r2SCAN meta-GGA gives the nickel platinum silicide Ni2PtSi in Fmmm a calculated band gap of 0.00 eV. HSE06 hybrid DFT predicts that a random alloy of Zn0.867Sn0.133S in F-43m (remark: The cell didn't keep the structure that is given, since its atoms moved up to 1.1 Å from their sites, so its values are those of a distorted form) has a calculated band gap of 2.02 eV.